InSbO3 [Pnma], Sn on In's site
functional: the study of a defect in HSE06 (in r²SCAN's lattice)
Sn's donor level below the conduction-band bottom, by HSE06: 0.49 eV
defect's acceptor level by HSE06, above the valence-band top: 2.86 eV
defect's deepest level by HSE06, from the nearer band edge: 0.49 eV